Calculated properties

At the r2SCAN+rVV10 level, 1T-NbSe2 [P-3m1] shows a lightness (L*) of 63, a CIELAB red-green coordinate a* of 10, a CIELAB b* (+ yellow, − blue) of 12 and a chroma (C*ab) of 15.

According to r2SCAN, Au2Ta2V [I4/mmm] has a lightness (L*) of 77, a CIELAB red-green coordinate a* of 0.00, a CIELAB b* (+ yellow, − blue) of -2 and a chroma (C*ab) of 2.

At the r2SCAN level, AuC2SbSc4 [P-6m2] shows a lightness (L*) of 75, a CIELAB red-green coordinate a* of -2, a CIELAB b* (+ yellow, − blue) of -2 and a chroma (C*ab) of 3.

According to r2SCAN, CInZr2 MAX phase has a lightness (L*) of 76, a CIELAB red-green coordinate a* of -3, a CIELAB b* (+ yellow, − blue) of 4 and a chroma (C*ab) of 5.

At the r2SCAN+rVV10 level, BaPd2Sb2 [I4/mmm] shows a lightness (L*) of 75, a CIELAB red-green coordinate a* of -4, a CIELAB b* (+ yellow, − blue) of 6 and a chroma (C*ab) of 8.

At the r2SCAN level, Ti8Si [I4/mmm] shows a lightness (L*) of 77, a CIELAB red-green coordinate a* of 2, a CIELAB b* (+ yellow, − blue) of -1 and a chroma (C*ab) of 2.

According to r2SCAN, Al4La3Pt4 [Immm] has a lightness (L*) of 75, a CIELAB red-green coordinate a* of 4, a CIELAB b* (+ yellow, − blue) of 3 and a chroma (C*ab) of 5.

According to r2SCAN, AuSc [Pnma] has a lightness (L*) of 75, a CIELAB red-green coordinate a* of 1, a CIELAB b* (+ yellow, − blue) of 9 and a chroma (C*ab) of 9.

At the r2SCAN level, Ga4Zr3 [Cmcm] shows a lightness (L*) of 75, a CIELAB red-green coordinate a* of 1, a CIELAB b* (+ yellow, − blue) of 3 and a chroma (C*ab) of 4.

According to r2SCAN, SrAl3Si [I4mm] has a lightness (L*) of 81, a CIELAB red-green coordinate a* of -3, a CIELAB b* (+ yellow, − blue) of 0.00 and a chroma (C*ab) of 3.

At the r2SCAN level, Ge3Ta2Ti3 [P63/mcm] shows a lightness (L*) of 77, a CIELAB red-green coordinate a* of -1, a CIELAB b* (+ yellow, − blue) of 6 and a chroma (C*ab) of 6.

At the r2SCAN level, Au6CuIn2 [P42/mnm] shows a lightness (L*) of 89, a CIELAB red-green coordinate a* of 0.00, a CIELAB b* (+ yellow, − blue) of 7 and a chroma (C*ab) of 7.

According to r2SCAN, NiRhZnZr [I-4m2] has a lightness (L*) of 76, a CIELAB red-green coordinate a* of 3, a CIELAB b* (+ yellow, − blue) of -3 and a chroma (C*ab) of 4.

At the r2SCAN level, BaIn2Zn2 [I4/mmm] shows a lightness (L*) of 79, a CIELAB red-green coordinate a* of 5, a CIELAB b* (+ yellow, − blue) of -2 and a chroma (C*ab) of 5.

According to r2SCAN+rVV10, Sn6P2TeSe3 [C2/m] has a lightness (L*) of 87, a CIELAB red-green coordinate a* of -2, a CIELAB b* (+ yellow, − blue) of 2 and a chroma (C*ab) of 3.

At the r2SCAN level, AlPt2RhZn2Zr3 [Amm2] shows a lightness (L*) of 80, a CIELAB red-green coordinate a* of -3, a CIELAB b* (+ yellow, − blue) of 6 and a chroma (C*ab) of 7.

According to r2SCAN, PdSb2 [Pa-3] has a lightness (L*) of 84, a CIELAB red-green coordinate a* of 1, a CIELAB b* (+ yellow, − blue) of 0.00 and a chroma (C*ab) of 1.

At the r2SCAN level, AgMgScY [P4mm] shows a lightness (L*) of 77, a CIELAB red-green coordinate a* of 3, a CIELAB b* (+ yellow, − blue) of 3 and a chroma (C*ab) of 5.

According to r2SCAN, FeV3Zr2 [R-3m] has a lightness (L*) of 83, a CIELAB red-green coordinate a* of 0.00, a CIELAB b* (+ yellow, − blue) of 4 and a chroma (C*ab) of 4.

At the r2SCAN level, ScHf2InN [P4/mmm] shows a lightness (L*) of 77, a CIELAB red-green coordinate a* of -7, a CIELAB b* (+ yellow, − blue) of -4 and a chroma (C*ab) of 8.

According to r2SCAN, SrNi2Rh3 [P6/mmm] has a lightness (L*) of 88, a CIELAB red-green coordinate a* of -2, a CIELAB b* (+ yellow, − blue) of 1 and a chroma (C*ab) of 2.

At the r2SCAN level, Ba2Ag4SnGe3 [P-4m2] shows a lightness (L*) of 72, a CIELAB red-green coordinate a* of 11, a CIELAB b* (+ yellow, − blue) of 8 and a chroma (C*ab) of 13.

According to r2SCAN, AuPd5Zr6 [C2/m] has a lightness (L*) of 78, a CIELAB red-green coordinate a* of 1, a CIELAB b* (+ yellow, − blue) of 15 and a chroma (C*ab) of 15.

At the r2SCAN level, SrSc2Ga4 [Immm] shows a lightness (L*) of 71, a CIELAB red-green coordinate a* of 4, a CIELAB b* (+ yellow, − blue) of 2 and a chroma (C*ab) of 4.

At the r2SCAN level, AlCu [Cm] shows a lightness (L*) of 87, a CIELAB red-green coordinate a* of -1, a CIELAB b* (+ yellow, − blue) of -1 and a chroma (C*ab) of 1.

At the r2SCAN level, AuBa2Zn5 [Cmcm] shows a lightness (L*) of 85, a CIELAB red-green coordinate a* of -1, a CIELAB b* (+ yellow, − blue) of 10 and a chroma (C*ab) of 10.

At the r2SCAN level, YCu6Zn6 [Immm] shows a lightness (L*) of 88, a CIELAB red-green coordinate a* of -1, a CIELAB b* (+ yellow, − blue) of 10 and a chroma (C*ab) of 10.

According to r2SCAN, CuZr [P21/m] has a lightness (L*) of 79, a CIELAB red-green coordinate a* of 1, a CIELAB b* (+ yellow, − blue) of 12 and a chroma (C*ab) of 12.

According to r2SCAN, Ag2GePd6 [P-62m] has a lightness (L*) of 81, a CIELAB red-green coordinate a* of 2, a CIELAB b* (+ yellow, − blue) of 2 and a chroma (C*ab) of 3.

According to r2SCAN, AgCaZn11 [C2/m] has a lightness (L*) of 88, a CIELAB red-green coordinate a* of 0.00, a CIELAB b* (+ yellow, − blue) of 0.00 and a chroma (C*ab) of 0.00.

According to r2SCAN, AlIn3 [R-3m] has a lightness (L*) of 97, a CIELAB red-green coordinate a* of 0.00, a CIELAB b* (+ yellow, − blue) of 0.00 and a chroma (C*ab) of 0.00.

According to r2SCAN+rVV10, CaSb2Sn2 [Cmcm] has a lightness (L*) of 87, a CIELAB red-green coordinate a* of 0.00, a CIELAB b* (+ yellow, − blue) of 4 and a chroma (C*ab) of 4.